Computed values

Task: estimate the DFT-PBEsol result for NiMgTi2O6 (space group #146) (remark: other calculations of this phase find no net moment).
Answer: magnetic moment 2.0 μB per formula unit

Task: estimate the DFT-r2SCAN result for Cu2FeGe3 (space group #65) (remark: another spin order may be lower).
Answer: magnetic moment 1.89 μB per formula unit

Task: estimate the WC result for Sr2FeRuO6 (space group #225) (remark: other calculations of this phase find no net moment).
Answer: magnetic moment 6.20 μB per formula unit

Q: What does DFT (LDA) give for Mn6AuZnN2 (space group #123) (remark: another spin order may be lower)?
A: The magnetic moment is 8.85 μB per formula unit.

Q: What does vdW-DF3-opt2 give for spinel LiTi2O4 (space group #227)?
A: The magnetic moment is 0.00 μB per formula unit.

Task: estimate the DFT-r2SCAN result for Ra3BaN4H4 (space group I4mm).
Answer: magnetic moment 0.00 μB per formula unit

Task: estimate the r2SCAN+U result for FeF3 (space group #191).
Answer: magnetic moment 0.00 μB per formula unit

Q: What does PBEsol+D3(BJ) give for UPd2Ga3 (space group #191) (remark: not the ground state)?
A: The magnetic moment is 2.22 μB per formula unit.

Task: estimate the DFT-PBE result for Fe2Pt2Co3 (space group #139) (remark: another spin order may be lower).
Answer: magnetic moment 11.32 μB per formula unit

Q: What does DFT-PBEsol give for Pb2FeNbO6 (space group #123) (remark: another spin order may be lower)?
A: The magnetic moment is 3.84 μB per formula unit.

Task: estimate the r2SCAN+rVV10 result for TiMo2Te6 (space group #12).
Answer: magnetic moment 0.00 μB per formula unit

Q: What does r2SCAN+rVV10 give for Zr(HPO4)F2 (space group Pma2)?
A: The magnetic moment is 0.00 μB per formula unit.

Task: estimate the DFT-PBE result for CoCu2 (space group #225) (remark: another spin order may be lower).
Answer: magnetic moment 1.53 μB per formula unit

Q: What does r2SCANh give for BeMo3O7 (space group P63)?
A: The magnetic moment is 0.00 μB per formula unit.

Task: estimate the r2SCAN+rVV10 result for TlMgPO4·6H2O (space group Pmn21).
Answer: magnetic moment 0.00 μB per formula unit

Q: What does r2SCAN+rVV10 give for defect chalcopyrite HgGa2Se4 (space group I-4)?
A: The magnetic moment is 0.00 μB per formula unit.

Task: estimate the PBEsol+SOC result for PuOI (space group P4/nmm) (remark: other calculations of this phase find no net moment).
Answer: magnetic moment 4.68 μB per formula unit

Task: estimate the DFT-r2SCAN result for Y8Th3Co6Cd2 (space group Cm).
Answer: magnetic moment 0.81 μB per formula unit

Task: estimate the r2SCAN+U result for Mn6O5F7 (space group P1).
Answer: magnetic moment 25.00 μB per formula unit

Task: estimate the DFT-PBEsol result for CuV2Se4 (space group #227) (remark: not the ground state).
Answer: magnetic moment 2.97 μB per formula unit

Q: What does DFT-r2SCAN give for Sr2Zr3N5 (space group #166)?
A: The magnetic moment is 0.00 μB per formula unit.

Task: estimate the DFT-PBE result for La2Zn2I (space group #194).
Answer: magnetic moment 0.00 μB per formula unit

Q: What does DFT-r2SCAN give for Ru2BeSi (space group Fm-3m)?
A: The magnetic moment is 0.00 μB per formula unit.

Task: estimate the r2SCAN+rVV10 result for Na5Ba2O (space group P-3m1).
Answer: magnetic moment 0.00 μB per formula unit

Task: estimate the r2SCAN+rVV10 result for CsRuTeO6 (space group Imma).
Answer: magnetic moment 0.00 μB per formula unit

Task: estimate the DFT-r2SCAN result for RhO(OH) (space group #14).
Answer: magnetic moment 0.00 μB per formula unit

Task: estimate the DFT-r2SCAN result for Sr3Ca3P2Cl6 (space group #199).
Answer: magnetic moment 0.00 μB per formula unit

Q: What does DFT-r2SCAN give for Sb2(TeO6)(SO4)2 (space group R-3)?
A: The magnetic moment is 0.00 μB per formula unit.

Q: What does DFT-HSE06 give for Sr3Fe2O5 (space group #71)?
A: The magnetic moment is 0.00 μB per formula unit.

Task: estimate the r2SCAN+U result for Li4AgCrCl8 (space group #65).
Answer: magnetic moment 3.00 μB per formula unit

Q: What does DFT-PBEsol give for TiP (space group #194)?
A: The magnetic moment is 0.00 μB per formula unit.

Task: estimate the DFT-r2SCAN result for NaTi9Ta4NS25 (space group #143).
Answer: magnetic moment 0.00 μB per formula unit